Mg3AgAu5 (space group P63/mcm) by r2SCAN → spectral reflectance R(λ) at 450 nm 72 %, spectral reflectance R(λ) at 550 nm 78 %, spectral reflectance R(λ) at 633 nm 84 %, spectral reflectance R(λ) at 650 nm 84 %
BaYAgS3 (space group Cmcm) by r2SCAN → closest Ag–S contact distance 2.50 Å, closest Y–S contact distance 2.79 Å, closest Ba–S contact distance 3.12 Å
ScInAl2N4 (space group P-4m2) by PBEsol → orientationally averaged refractive index in the long-wavelength limit 2.445, birefringence (n_e − n_o) 0.034
SrTiSi3O9 (space group P-6c2), at 600 K by r2SCAN → lattice thermal conductivity (κ_l) along [100] 1.7 W/(m K), κ_L along b 1.7 W/(m K), lattice thermal conductivity κ_l in the c direction 2.5 W/(m K)
Gd2HfS5 (space group Pnma) by r2SCAN → magnetic moment 0.00 μB per atom
Tb3Co4Sn13 (space group Pm-3n) by r2SCAN → partial DOS of Tb 5d states at E_F per eV and Tb atom 0.39, partial DOS of Co 3d states at E_F per eV and Co atom 0.46, partial DOS of Sn 5s states at E_F per eV and Sn atom 0.041, partial DOS of Sn 5p states at E_F per eV and Sn atom 0.24
beta-MnO2 (space group P42/mnm) by r²SCAN+U → energy above hull (E_hull) 0.0 meV/atom, ρ_calc 5.21 g/cc; vs expt.: density 4.9 g/cm³ (polianite)
RbTaF3 (space group Pm-3m), -0.75% biaxial strain in the (001) plane by r2SCAN → softest optical mode frequency at q = 0 (negative if unstable) 76.81 cm^-1